Calculated properties

We ran PET-OMAD-S (machine-learned potential) on β-tridymite SiO2 (P63/mmc) and found that its volume of the conventional unit cell is 205.6 Å³ and its number of atoms in the cell is 12.
We ran MACE-MPA-0 (machine-learned potential) on Be1 Cd2 Mg1 Se4 (P-42m) and found that its unit cell volume (8 atoms) is 205.1 Å³.
We ran MACE-MPA-0 (machine-learned potential) on O4 Pd1 Tl1 Y1 (I4mm) and found that its unit cell volume (14 atoms) is 187.3 Å³.
When O1 Sc1 Zr3 (Pm-3m) is calculated with r2SCAN meta-GGA, the unit cell volume (5 atoms) is 94.43 Å³ and the volume per atom is 18.89 Å³.
When Fe2Co3Ni3 (P4mm) is calculated with DFT (PBEsol), the unit-cell volume (8 atoms) is 84.67 Å³ and the volume per atom is 10.58 Å³.
When Cl1 I1 (P21/c) is calculated with revPBE+D3, the unit cell volume (Z = 8) is 529.6 Å³.
We ran r2SCAN meta-GGA on Mg4Hg6Te3S5Se2 (C2) and found that its volume of the conventional unit cell is 1126 Å³ and its number of formula units Z is 2.
When Ga1 In1 S1 Se2 (R3m) is calculated with r2SCAN+D3(BJ), the volume of the conventional unit cell (hexagonal axes) is 366.1 Å³ and the number of formula units Z is 3.